Calculated properties

crystal & symmetry & method & remark & result \\
\hline
LaHTe & P-6m2 & r²SCAN shifted to the HSE06 gap & - & theoretical absorption onset energy minus bandgap 0.44 eV; direct optical absorption onset E$_{onset}$ at 10 μm⁻¹ 3.19 eV; direct contribution to the absorption coefficient at 589 nm 0.00 per μm; theoretical maximum power conversion efficiency of a 0.5 μm thick solar cell from direct absorption 4.7 % \\
tetragonal KCsBr$_{2}$F$_{2}$ & No. 107 & r²SCAN+rVV10 shifted to the HSE06 gap & - & theoretical absorption onset energy minus bandgap 0.93 eV; direct optical absorption onset E$_{onset}$ at 10 μm⁻¹ 4.64 eV; direct contribution to the absorption coefficient at 589 nm 0.00 per μm; theoretical maximum power conversion efficiency of a 0.5 μm thick solar cell from direct absorption 0.2 % \\
orthorhombic IrGaS & No. 31 & r²SCAN shifted to the HSE06 gap with spin–orbit coupling & - & theoretical absorption onset energy minus bandgap 0.20 eV; direct optical absorption onset E$_{onset}$ at 10 μm⁻¹ 1.70 eV; direct contribution to the absorption coefficient at 589 nm 27 per μm; theoretical maximum power conversion efficiency of a 0.5 μm thick solar cell from direct absorption 26.2 % \\
monoclinic AgSbSe$_{2}$ (silver antimony diselenide) & No. 15 & r²SCAN+rVV10 shifted to the HSE06 gap & - & theoretical absorption onset energy minus bandgap 0.44 eV; direct optical absorption onset E$_{onset}$ at 10 μm⁻¹ 1.77 eV; direct contribution to the absorption coefficient at 589 nm 29 per μm; theoretical maximum power conversion efficiency of a 0.5 μm thick solar cell from direct absorption 20.2 % \\
monoclinic RuZnCl$_{6}$ & No. 12 & r²SCAN+rVV10 shifted to the HSE06 gap & - & theoretical absorption onset energy minus bandgap 0.14 eV; direct optical absorption onset E$_{onset}$ at 10 μm⁻¹ 2.66 eV; direct contribution to the absorption coefficient at 589 nm 0.00 per μm; theoretical maximum power conversion efficiency of a 0.5 μm thick solar cell from direct absorption 14.6 % \\
rhombohedral BiCO$_{3}$ & No. 166 & r²SCAN+rVV10 shifted to the HSE06 gap & - & theoretical absorption onset energy minus bandgap 0.21 eV; direct optical absorption onset E$_{onset}$ at 10 μm⁻¹ 3.05 eV; direct contribution to the absorption coefficient at 589 nm 0.00 per μm; theoretical maximum power conversion efficiency of a 0.5 μm thick solar cell from direct absorption 8.8 % \\
monoclinic VRb$_{2}$Se$_{3}$ & No. 12 & r²SCAN+rVV10 shifted to the HSE06 gap & - & theoretical absorption onset energy minus bandgap 0.16 eV; direct optical absorption onset E$_{onset}$ at 10 μm⁻¹ 3.27 eV; direct contribution to the absorption coefficient at 589 nm 0.00 per μm; theoretical maximum power conversion efficiency of a 0.5 μm thick solar cell from direct absorption 11.1 % \\
monoclinic Er$_{2}$TbTl$_{3}$Te$_{6}$ & No. 12 & r²SCAN+rVV10 shifted to the HSE06 gap & 4f levels left out & theoretical absorption onset energy minus bandgap 1.42 eV; direct optical absorption onset E$_{onset}$ at 10 μm⁻¹ 2.86 eV; direct contribution to the absorption coefficient at 589 nm 0.066 per μm; theoretical maximum power conversion efficiency of a 0.5 μm thick solar cell from direct absorption 4.9 % \\
YMoN3 & Cmcm & r²SCAN shifted to the HSE06 gap & - & theoretical absorption onset energy minus bandgap 0.43 eV; direct optical absorption onset E$_{onset}$ at 10 μm⁻¹ 2.90 eV; direct contribution to the absorption coefficient at 589 nm 2.4 per μm; theoretical maximum power conversion efficiency of a 0.5 μm thick solar cell from direct absorption 17.8 % \\
HgCdF6 & R-3 & r²SCAN shifted to the HSE06 gap & - & theoretical absorption onset energy minus bandgap 0.01 eV; direct optical absorption onset E$_{onset}$ at 10 μm⁻¹ 2.25 eV; direct contribution to the absorption coefficient at 589 nm 0.00 per μm; theoretical maximum power conversion efficiency of a 0.5 μm thick solar cell from direct absorption 16.6 % \\
FrCuCl4 & C2/c & r²SCAN+rVV10 shifted to the HSE06 gap & - & theoretical absorption onset energy minus bandgap 0.09 eV; direct optical absorption onset E$_{onset}$ at 10 μm⁻¹ 2.12 eV; theoretical maximum power conversion efficiency of a 0.5 μm thick solar cell from direct absorption 24.8 % \\
monoclinic NbRb$_{2}$I$_{4}$Br$_{2}$ & No. 12 & r²SCAN+rVV10 shifted to the HSE06 gap & - & theoretical absorption onset energy minus bandgap 1.10 eV; direct optical absorption onset E$_{onset}$ at 10 μm⁻¹ 2.73 eV; direct contribution to the absorption coefficient at 589 nm 0.17 per μm; theoretical maximum power conversion efficiency of a 0.5 μm thick solar cell from direct absorption 12.8 % \\
GeMnO$_{6}$Ti & No. 102 & r²SCAN+U shifted to the HSE06 gap & - & theoretical absorption onset energy minus bandgap 0.99 eV; direct optical absorption onset E$_{onset}$ at 10 μm⁻¹ 3.54 eV; direct contribution to the absorption coefficient at 589 nm 0.00 per μm; theoretical maximum power conversion efficiency of a 0.5 μm thick solar cell from direct absorption 2.7 % \\
monoclinic InMnIBr$_{2}$ & No. 11 & r²SCAN+U+rVV10 shifted to the HSE06 gap & - & theoretical absorption onset energy minus bandgap 0.67 eV; direct optical absorption onset E$_{onset}$ at 10 μm⁻¹ 2.98 eV; direct contribution to the absorption coefficient at 589 nm 0.00 per μm; theoretical maximum power conversion efficiency of a 0.5 μm thick solar cell from direct absorption 4.5 % \\
CsFeOsO6 & P312 & r²SCAN+U shifted to the HSE06 gap & - & theoretical absorption onset energy minus bandgap 0.06 eV; direct optical absorption onset E$_{onset}$ at 10 μm⁻¹ 2.12 eV; direct contribution to the absorption coefficient at 589 nm 8.8 per μm; theoretical maximum power conversion efficiency of a 0.5 μm thick solar cell from direct absorption 26.6 % \\
hexagonal NaKCs$_{4}$Sb$_{2}$ & No. 187 & r²SCAN+rVV10 shifted to the HSE06 gap & - & theoretical absorption onset energy minus bandgap 0.45 eV; direct optical absorption onset E$_{onset}$ at 10 μm⁻¹ 1.70 eV; direct contribution to the absorption coefficient at 589 nm 26 per μm; theoretical maximum power conversion efficiency of a 0.5 μm thick solar cell from direct absorption 18.7 % \\
Sc7BBr12 & R-3 & r²SCAN+rVV10 shifted to the HSE06 gap & - & theoretical absorption onset energy minus bandgap 0.07 eV; direct optical absorption onset E$_{onset}$ at 10 μm⁻¹ 0.90 eV; direct contribution to the absorption coefficient at 589 nm 9.8 per μm; theoretical maximum power conversion efficiency of a 0.5 μm thick solar cell from direct absorption 23.8 % \\
Ca$_2$ScTaN$_4$ & P2/m & r²SCAN shifted to the HSE06 gap & - & theoretical absorption onset energy minus bandgap 1.15 eV; direct optical absorption onset E$_{onset}$ at 10 μm⁻¹ 2.26 eV; direct contribution to the absorption coefficient at 589 nm 4.3 per μm; theoretical maximum power conversion efficiency of a 0.5 μm thick solar cell from direct absorption 11.7 % \\
orthorhombic Pa$_{2}$SrN$_{4}$ & No. 63 & r²SCAN shifted to the HSE06 gap & - & theoretical absorption onset energy minus bandgap 0.74 eV; direct optical absorption onset E$_{onset}$ at 10 μm⁻¹ 3.25 eV; direct contribution to the absorption coefficient at 589 nm 0.16 per μm; theoretical maximum power conversion efficiency of a 0.5 μm thick solar cell from direct absorption 10.1 % \\
monoclinic VBiO$_{3}$ & No. 14 & r²SCAN+U shifted to the HSE06 gap & - & theoretical absorption onset energy minus bandgap 0.27 eV; direct optical absorption onset E$_{onset}$ at 10 μm⁻¹ 2.94 eV; direct contribution to the absorption coefficient at 589 nm 0.00 per μm; theoretical maximum power conversion efficiency of a 0.5 μm thick solar cell from direct absorption 6.8 % \\
monoclinic AgBSe$_{2}$ & No. 12 & r²SCAN+rVV10 shifted to the HSE06 gap & - & theoretical absorption onset energy minus bandgap 0.80 eV; direct optical absorption onset E$_{onset}$ at 10 μm⁻¹ 3.19 eV; direct contribution to the absorption coefficient at 589 nm 0.020 per μm; theoretical maximum power conversion efficiency of a 0.5 μm thick solar cell from direct absorption 9.3 % \\
Pa3NpN7 & Cmcm & r²SCAN shifted to the HSE06 gap & - & theoretical absorption onset energy minus bandgap 0.17 eV; direct optical absorption onset E$_{onset}$ at 10 μm⁻¹ 2.88 eV; direct contribution to the absorption coefficient at 589 nm 0.00 per μm; theoretical maximum power conversion efficiency of a 0.5 μm thick solar cell from direct absorption 14.0 % \\
Li2PbCdO4 & I-42m & r²SCAN shifted to the HSE06 gap & - & theoretical absorption onset energy minus bandgap 0.06 eV; direct optical absorption onset E$_{onset}$ at 10 μm⁻¹ 2.58 eV; direct contribution to the absorption coefficient at 589 nm 1.1 per μm; theoretical maximum power conversion efficiency of a 0.5 μm thick solar cell from direct absorption 19.9 % \\
triclinic C$_{10}$H$_{12}$FeN$_{6}$O$_{2}$PdS$_{4}$ & No. 2 & r²SCAN+rVV10 shifted to the HSE06 gap & - & theoretical absorption onset energy minus bandgap 0.00 eV; direct optical absorption onset E$_{onset}$ at 10 μm⁻¹ 1.46 eV; theoretical maximum power conversion efficiency of a 0.5 μm thick solar cell from direct absorption 25.1 % \\